LDA run on AlGaNP (space group P3m1) finished: unit cell volume = 59.10 Å³, number of atoms in the cell = 4
PET-OMAD-S (machine-learned potential) run on face-centered cubic lithium metal finished: unit cell volume (4 atoms) = 80.89 Å³
r2SCAN run on perovskite VTmO3 finished: unit cell volume = 218.2 Å³, number of formula units Z = 4
r2SCAN run on η-AuSn4 (space group Ccce) finished: unit cell volume = 510.1 Å³, number of formula units Z = 4, volume per atom = 25.51 Å³
PBEsol run on scandium aluminum nitride (ScAlN2) (space group P3m1) finished: unit cell volume (4 atoms) = 48.94 Å³
BEEF-vdW run on La2MgSiO6 (space group R-3) finished: unit cell volume (hexagonal axes, Z = 3) = 342.0 Å³
PBE run on CaCdCoAs2 (space group I-4m2) finished: unit cell volume = 204.4 Å³, number of formula units Z = 2
r2SCAN run on orthorhombic dicalcium silicide finished: unit cell volume = 330.6 Å³, number of atoms in the cell = 12, volume per atom = 27.55 Å³
SOGGA run on intermetallic HfLi4Zn (space group F-43m) finished: unit cell volume (Z = 4) = 370.5 Å³, volume per atom = 15.44 Å³
r2SCAN run on trinickel silicide (space group Pm-3m) finished: unit cell volume (Z = 1) = 41.65 Å³
PBE run on molybdenum diphosphide (space group Cmc21) finished: unit cell volume (12 atoms) = 177.5 Å³
r2SCAN+rVV10 run on zirconium rhodium antimonide (ZrRhSb) (space group F-43m) finished: unit cell volume = 247.3 Å³, number of formula units Z = 4, volume per atom = 20.61 Å³
LDA run on Cs3H2F (space group Immm) finished: unit cell volume = 320.6 Å³, number of atoms in the cell = 12, volume per atom = 26.72 Å³
SevenNet-l3i5 (machine-learned potential) run on strontium gold aluminum germanide (Sr2Au3AlGe4) (space group P-4m2) finished: unit cell volume (10 atoms) = 220.3 Å³
PET-OMat-S (machine-learned potential) run on IrGe2 (space group P6/mmm) finished: unit cell volume = 49.29 Å³, number of formula units Z = 1
PBE run on Na4ClF3 (space group Pm-3m) finished: unit cell volume (8 atoms) = 128.7 Å³
r2SCAN run on bismuth aluminum oxide (BiAlO3) (space group P4mm) finished: unit cell volume (Z = 1) = 59.06 Å³
BEEF-vdW run on dititanium carbide (space group I41/amd) finished: unit cell volume = 160.7 Å³, number of formula units Z = 4
HSEsol run on orthorhombic NiGe (space group Pnma) finished: unit cell volume = 102.3 Å³, number of atoms in the cell = 8
PET-MAD-S 1.6 (machine-learned potential) run on barium hafnium phosphide (BaHfP2) (space group C2/m) finished: unit cell volume = 195.8 Å³, number of atoms in the cell = 8
SOGGA11 run on intermetallic MgNi (space group P4/mmm) finished: unit cell volume (2 atoms) = 30.34 Å³, volume per atom = 15.17 Å³
PBE run on cesium rubidium selenide (CsRbSe) (space group P4/nmm) finished: unit cell volume (Z = 2) = 287.0 Å³
LDA run on bismuth selenide (Bi3Se4) (space group R-3m) finished: unit cell volume (hexagonal axes) = 575.9 Å³, number of atoms in the cell = 21
PBEsol run on intermetallic Ba3SrCa2Mg2 (space group Immm) finished: unit cell volume = 694.2 Å³, number of formula units Z = 2